Simulation summary

formula & symmetry & theory & remark & result \\
\hline
Ba$_{2}$SrAl$_{2}$As$_{4}$ & C2/m, No. 12 & HSE06+SOC & - & undoped Seebeck coefficient (best conducting, 600 K) -537 μV/K; undoped Seebeck coefficient (best conducting, 900 K) -382 μV/K; undoped Seebeck coefficient (second, 600 K) 267 μV/K; undoped Seebeck coefficient (second, 900 K) 213 μV/K; undoped Seebeck coefficient (third, 600 K) 93 μV/K; undoped Seebeck coefficient (third, 900 K) 68 μV/K \\
ordered In$_{0.75}$Al$_{0.25}$As & P-43m, No. 215 & r2SCAN+SOC & The undoped crystal's own electrons and holes change the coefficient by 10 μV/K or more up to 10¹⁸ per cm³ at 900 K, and the second set's often at heavier doping and lower temperature too. Those values hang on the gap, and on giving electrons and holes the same relaxation time. r2SCAN usually makes a gap too narrow. HSE06 gives these bands a gap of 0.93 eV & undoped Seebeck coefficient (600 K) -425 μV/K; undoped Seebeck coefficient (900 K) -267 μV/K \\
ZnIn$_{2}$Te$_{4}$ & P-42m, No. 111 & HSE06+SOC & - & undoped Seebeck coefficient (a, 600 K) -456 μV/K; undoped Seebeck coefficient (a, 900 K) -366 μV/K; undoped Seebeck coefficient (c, 600 K) -648 μV/K; undoped Seebeck coefficient (c, 900 K) -437 μV/K \\
ScAl$_{3}$C$_{3}$ & P6$_{3}$/mmc, No. 194 & r2SCAN+SOC & The undoped crystal's own electrons and holes change the coefficient by 10 μV/K or more up to 10¹⁹ per cm³ at 600 K and up to 10²⁰ at 900 K, and the second set's often at heavier doping and lower temperature too. Those values, of which some even have their sign reversed, hang on the gap, and on giving electrons and holes the same relaxation time. r2SCAN usually makes a gap too narrow. HSE06 gives these bands a gap of 0.74 eV & undoped Seebeck coefficient (a, 300 K) -432 μV/K; undoped Seebeck coefficient (a, 600 K) -298 μV/K; undoped Seebeck coefficient (a, 900 K) -243 μV/K; undoped Seebeck coefficient (c, 300 K) 418 μV/K; undoped Seebeck coefficient (c, 600 K) 252 μV/K; undoped Seebeck coefficient (c, 900 K) 191 μV/K \\
CaZnSi & P6$_{3}$/mmc, No. 194 & r2SCAN+SOC & The undoped crystal's own electrons and holes change the coefficient by 10 μV/K or more up to 10²⁰ per cm³ at 300 K, up to 10²⁰ at 600 K and up to 10²⁰ at 900 K, and the second set's often at heavier doping and lower temperature too. Those values, of which some even have their sign reversed, hang on the overlap, and on giving electrons and holes the same relaxation time. r2SCAN can close a real gap. HSE06 gives these bands no gap & undoped Seebeck coefficient (a, 600 K) 2 μV/K; undoped Seebeck coefficient (a, 900 K) 6 μV/K; undoped Seebeck coefficient (c, 300 K) -87 μV/K; undoped Seebeck coefficient (c, 600 K) -135 μV/K; undoped Seebeck coefficient (c, 900 K) -154 μV/K \\
ScAsS$_{3}$ & Pnma, No. 62 & HSE06+SOC & - & undoped Seebeck coefficient (900 K) -565 μV/K \\
Sc$_{2}$O$_{2}$Te & I4/mmm, No. 139 & r2SCAN+SOC & The undoped crystal's own electrons and holes change the coefficient by 10 μV/K or more up to 10¹⁹ per cm³ at 600 K and up to 10²⁰ at 900 K, and the second set's often at heavier doping and lower temperature too. Those values hang on the gap, and on giving electrons and holes the same relaxation time. r2SCAN usually makes a gap too narrow. HSE06 gives these bands a gap of 0.55 eV & undoped Seebeck coefficient (a, 300 K) 436 μV/K; undoped Seebeck coefficient (a, 600 K) 266 μV/K; undoped Seebeck coefficient (a, 900 K) 209 μV/K; undoped Seebeck coefficient (c, 300 K) 479 μV/K; undoped Seebeck coefficient (c, 600 K) 343 μV/K; undoped Seebeck coefficient (c, 900 K) 282 μV/K \\
Ge$_{2}$S$_{3}$ & Pnma, No. 62 & HSE06+SOC & - & undoped Seebeck coefficient (600 K) -146 μV/K; undoped Seebeck coefficient (900 K) -129 μV/K \\
AgAsS & Pnma, No. 62 & r2SCAN+SOC & The undoped crystal's own electrons and holes change the coefficient by 10 μV/K or more up to 10¹⁸ per cm³ at 300 K, up to 10¹⁹ at 600 K and up to 10²⁰ at 900 K, and the second set's often at heavier doping and lower temperature too. Those values, of which some even have their sign reversed, hang on the gap, and on giving electrons and holes the same relaxation time. r2SCAN usually makes a gap too narrow. HSE06 gives these bands a gap of 0.60 eV & undoped Seebeck coefficient (c, 600 K) 80 μV/K; undoped Seebeck coefficient (c, 900 K) 135 μV/K \\
InSb$_{2}$Se & C2/m, No. 12 & r2SCAN+SOC & The undoped crystal's own electrons and holes change the coefficient by 10 μV/K or more up to 10¹⁹ per cm³ at 300 K, up to 10²⁰ at 600 K and up to 10²⁰ at 900 K, and the second set's often at heavier doping and lower temperature too. Those values hang on the overlap, and on giving electrons and holes the same relaxation time. r2SCAN can close a real gap. HSE06 gives these bands a gap of 0.17 eV & undoped Seebeck coefficient (best conducting, 300 K) 44 μV/K; undoped Seebeck coefficient (best conducting, 600 K) 35 μV/K; undoped Seebeck coefficient (best conducting, 900 K) 27 μV/K; undoped Seebeck coefficient (second, 300 K) -55 μV/K; undoped Seebeck coefficient (second, 600 K) -42 μV/K; undoped Seebeck coefficient (second, 900 K) -9 μV/K \\
Ba$_{4}$AgSb$_{3}$O$_{12}$ & Im-3m, No. 229 & HSE06+SOC & - & undoped Seebeck coefficient (900 K) -514 μV/K \\
MoP$_{2}$ & Cmc2$_{1}$, No. 36 & HSE06+SOC & - & undoped Seebeck coefficient (300 K) 3 μV/K; undoped Seebeck coefficient (600 K) 1 μV/K; undoped Seebeck coefficient (900 K) -2 μV/K \\
MgPt3O6 & Cmmm & HSE06+SOC & - & undoped Seebeck coefficient (600 K) 595 μV/K; undoped Seebeck coefficient (900 K) 426 μV/K \\
Bi2Te3-type In$_{2}$Te$_{3}$ & - & r2SCAN+SOC & The undoped crystal's own electrons and holes change the coefficient by 10 μV/K or more up to 10²¹ per cm³ at 300 K, up to 10²¹ at 600 K and up to 10²¹ at 900 K, and the second set's often at heavier doping and lower temperature too. Those values hang on the overlap, and on giving electrons and holes the same relaxation time. r2SCAN can close a real gap. HSE06 gives these bands no gap & undoped Seebeck coefficient (300 K) 4 μV/K; undoped Seebeck coefficient (600 K) 5 μV/K; undoped Seebeck coefficient (900 K) 2 μV/K \\
Ag$_{2}$HgSnSe$_{2}$S$_{2}$ & Fmm2, No. 42 & r2SCAN+SOC & The undoped crystal's own electrons and holes change the coefficient by 10 μV/K or more up to 10¹⁹ per cm³ at 300 K, up to 10²⁰ at 600 K and up to 10²⁰ at 900 K, and the second set's often at heavier doping and lower temperature too. Those values, of which some even have their sign reversed, hang on the gap, and on giving electrons and holes the same relaxation time. r2SCAN usually makes a gap too narrow. HSE06 gives these bands a gap of 0.59 eV & undoped Seebeck coefficient (300 K) -76 μV/K; undoped Seebeck coefficient (600 K) -59 μV/K; undoped Seebeck coefficient (900 K) -51 μV/K \\
AsP$_{3}$ & Cm, No. 8 & HSE06+SOC & - & undoped Seebeck coefficient (third, 300 K) -954 μV/K; undoped Seebeck coefficient (third, 600 K) -558 μV/K; undoped Seebeck coefficient (third, 900 K) -418 μV/K \\
WTe$_{2}$ & P-6m2, No. 187 & r2SCAN+SOC & The undoped crystal's own electrons and holes change the coefficient by 10 μV/K or more up to 10¹⁹ per cm³ at 900 K, and the second set's often at heavier doping and lower temperature too. Those values hang on the gap, and on giving electrons and holes the same relaxation time. r2SCAN usually makes a gap too narrow. HSE06 gives these bands a gap of 0.97 eV & undoped Seebeck coefficient (a, 600 K) -36 μV/K; undoped Seebeck coefficient (a, 900 K) -76 μV/K \\
B1 ScP & - & HSE06+SOC & - & undoped Seebeck coefficient (300 K) -5 μV/K; undoped Seebeck coefficient (600 K) -9 μV/K; undoped Seebeck coefficient (900 K) -13 μV/K \\
BaAuScSe3 & P21/m & HSE06+SOC & - & undoped Seebeck coefficient (best conducting, 600 K) 148 μV/K; undoped Seebeck coefficient (best conducting, 900 K) 83 μV/K; undoped Seebeck coefficient (second, 600 K) -566 μV/K; undoped Seebeck coefficient (second, 900 K) -450 μV/K; undoped Seebeck coefficient (third, 600 K) 553 μV/K; undoped Seebeck coefficient (third, 900 K) 344 μV/K \\
BiCuOS & P4/nmm, No. 129 & HSE06+SOC & - & undoped Seebeck coefficient (a, 600 K) -386 μV/K; undoped Seebeck coefficient (a, 900 K) -307 μV/K; undoped Seebeck coefficient (c, 600 K) -577 μV/K; undoped Seebeck coefficient (c, 900 K) -396 μV/K \\
Y$_{2}$ScIn$_{3}$Se$_{6}$ & C2/m, No. 12 & r2SCAN+SOC & The undoped crystal's own electrons and holes change the coefficient by 10 μV/K or more up to 10¹⁸ per cm³ at 900 K, and the second set's often at heavier doping and lower temperature too. Those values hang on the gap, and on giving electrons and holes the same relaxation time. r2SCAN usually makes a gap too narrow. HSE06 gives these bands a gap of 0.95 eV & undoped Seebeck coefficient (600 K) 331 μV/K; undoped Seebeck coefficient (900 K) 236 μV/K \\
hexagonal erbium trihydride & - & HSE06 hybrid DFT & - & undoped Seebeck coefficient (300 K) 33 μV/K; undoped Seebeck coefficient (600 K) 23 μV/K; undoped Seebeck coefficient (900 K) 20 μV/K \\
KC3O3 & Fddd & r2SCAN+SOC & The undoped crystal's own electrons and holes change the coefficient by 10 μV/K or more up to 10¹⁸ per cm³ at 900 K, and the second set's often at heavier doping and lower temperature too. Those values hang on the gap, and on giving electrons and holes the same relaxation time. r2SCAN usually makes a gap too narrow. HSE06 gives these bands a gap of 1.79 eV; The holes are so heavy that they may hop rather than move in bands, which the calculation assumes & undoped Seebeck coefficient (900 K) 14 μV/K \\
Sc$_{2}$Se$_{3}$ & C2/m, No. 12 & r2SCAN+SOC & The undoped crystal's own electrons and holes change the coefficient by 10 μV/K or more up to 10¹⁸ per cm³ at 900 K, and the second set's often at heavier doping and lower temperature too. Those values hang on the gap, and on giving electrons and holes the same relaxation time. r2SCAN usually makes a gap too narrow. HSE06 gives these bands a gap of 1.24 eV & undoped Seebeck coefficient (600 K) -51 μV/K; undoped Seebeck coefficient (900 K) -48 μV/K \\